Calculated properties

CsFeTi2O6 [C2/c] / r2SCAN+U / nearest neighbours (Ti–O): 1.80 Å / nearest neighbours (Fe–O): 1.85 Å / nearest neighbours (Cs–O): 2.98 Å
monoclinic Bi2PaRb2S6 [C2/m, #12] / r2SCAN+rVV10 / nearest neighbours (Pa–S): 2.74 Å / nearest neighbours (Bi–S): 2.81 Å / nearest neighbours (Rb–S): 3.33 Å
tetragonal GdRhSi3 [I4mm, #107] / r2SCAN meta-GGA / nearest neighbours (Rh–Si): 2.33 Å / nearest neighbours (Gd–Si): 3.06 Å
YCu5 [F-43m] / r2SCAN meta-GGA / nearest neighbours (Cu–Cu): 2.44 Å / nearest neighbours (Y–Cu): 2.90 Å
KIBrF [R3m] / r2SCAN+rVV10 / nearest neighbours (I–F): 2.22 Å / nearest neighbours (I–Br): 2.61 Å / nearest neighbours (K–F): 2.63 Å
trigonal AgCr2GaO8 [P-3, #147] / r2SCAN meta-GGA / nearest neighbours (Cr–O): 1.58 Å / nearest neighbours (Ga–O): 1.95 Å / nearest neighbours (Ag–O): 2.52 Å
tetragonal MgMn4Ti5 [P4/mmm, #123] / r2SCAN meta-GGA / nearest neighbours (Ti–Mn): 2.50 Å / nearest neighbours (Mg–Mg): 3.01 Å
orthorhombic La2PtRhZn4 [Amm2, #38] / r2SCAN meta-GGA / nearest neighbours (Rh–Zn): 2.61 Å / nearest neighbours (Pt–Zn): 2.66 Å / nearest neighbours (La–Rh): 2.68 Å / nearest neighbours (La–Pt): 2.81 Å
NbV5W6 [Immm] / r2SCAN meta-GGA / nearest neighbours (V–W): 2.62 Å / nearest neighbours (Nb–W): 2.71 Å
orthorhombic Ge4Ir2La3Pt2 [Immm, #71] / r2SCAN meta-GGA / nearest neighbours (Ir–Ge): 2.47 Å / nearest neighbours (Pt–Ge): 2.50 Å / nearest neighbours (La–Ge): 3.23 Å
orthorhombic MnMo5Nb6 [Immm, #71] / r2SCAN meta-GGA / nearest neighbours (Nb–Mo): 2.75 Å / nearest neighbours (Nb–Mn): 2.79 Å
BaIn [Cmcm] / r2SCAN meta-GGA / nearest neighbours (In–In): 3.26 Å / nearest neighbours (Ba–In): 3.48 Å
orthorhombic B2Li4O6V [Pnnm, #58] / r2SCAN+U / nearest neighbours (B–O): 1.36 Å / nearest neighbours (Li–O): 1.86 Å / nearest neighbours (V–O): 2.19 Å
orthorhombic LiS4SnU [Imma, #74] / r2SCAN+rVV10 / nearest neighbours (Li–S): 2.54 Å / nearest neighbours (U–S): 2.64 Å / nearest neighbours (Sn–S): 2.74 Å
hexagonal Ca2Li2O7Si2 [P6_122, #178] / r2SCAN meta-GGA / nearest neighbours (Si–O): 1.62 Å / nearest neighbours (Li–O): 1.87 Å / nearest neighbours (Ca–O): 2.31 Å
monoclinic O4ScTa [C2/c, #15] / r2SCAN meta-GGA / nearest neighbours (Ta–O): 1.87 Å / nearest neighbours (Sc–O): 2.12 Å